DFT results

YPd₃Ga₂ (P6₃/mmc); r2SCAN meta-GGA; density 8.86 g/cm³; energy above competing phases -8 meV/atom; cohesive energy 4.54 eV/atom; states at Fermi level 0.39 per eV per atom
Cs2RbRh3F12 (R-3m); r2SCAN meta-GGA; quadrupole coupling size (Rb) 13.0 MHz; highest NQR line (Rb) 6.49 MHz; field gradient Vzz (Rh) -13.0 ×10²¹ V/m²; field gradient's asymmetry (Rh) 0.01
BaSiF6 (Fm-3m); r2SCAN meta-GGA; bulk modulus 48 GPa
Sr₂ScAs₂ (Ibam); r2SCAN+rVV10; largest spin moment within a sphere 0.47 μB